Computed values

crystal, space group, theory, cell volume V [Å³], number of formula units Z
orthorhombic Ti5Ir6Al, Immm, HSE, 348.0, 2